formula  symmetry  system  functional  remark  E_f [eV]
MgH4O2Br2  C2/m  neutral argon interstitial, 27-atom cell, from the pure elements  N12  -  1.00
Ag3ScCl6  R-3  neutral scandium vacancy defect, Sc-rich  r2SCAN+rVV10  -  8.77
MgCdS2  R3m  neutral cadmium vacancy defect, Cd-rich  r²SCAN  -  4.53
niobium(III) nitride  Fm-3m  neutral nitrogen vacancy defect, N-rich  r²SCAN  -  0.65
BaIrPtGa2  P4/nmm  neutral antisite platinum on the iridium sublattice, 30-atom cell, from the pure elements  r²SCAN  -  -0.83
Ag2V3TeS6  Pm  neutral Te vacancy, Te-rich  r²SCAN  -  0.75
LiMg2Al2PTe4  C2221  neutral magnesium vacancy defect, Mg-rich  r²SCAN  -  1.97
Ba2B10O17  P-1  neutral oxygen vacancy defect, site 2i at 0.35 0.4 0.47, O-rich  r²SCAN  -  5.50
Sr6IrRh  Amm2  neutral strontium vacancy defect (site 1 of 4), 24-atom cell, from the pure elements  r2SCAN+D3(BJ)  -  1.98
barium nickel tetrafluoride  Cmc21  neutral fluorine vacancy defect, site 4a at 0 0.33 0.77, F-rich  r2SCAN+U  -  5.40
Cd4ZnS4Te  Imm2  neutral Cd interstitial, 30-atom cell, from the pure elements  DFT-LDA  doubtful: it includes the strain energy of another functional's geometry  1.78
Zr2Pt3NiSi4  P-4m2  neutral silicon vacancy defect (site 2 of 3), 40-atom cell, from the pure elements  GGA-PBEsol  -  2.07